DFT results

1. GdGeO (C2/m): GGA-PBEsol volume 17.9 Å³ per atom